With HSE06, we obtain for PbSr4TeSe4 [I4/m] (remark: doubtful: it includes the strain energy of another functional's geometry) a mixing energy relative to Sr4PbSe5 and Sr4PbTe5 in the I4/m structure of 5.906 meV per atom.